DFT results

Heusler Ru2HfSn (Fm-3m) by revPBE+D3 → unit cell volume 257.6 Å³, number of formula units Z 4